Formula  Symmetry  Method  Volume of the conventional unit cell [Å³]  Number of formula units Z
rock-salt SrS  Fm-3m  GGA-PBEsol  213.6  4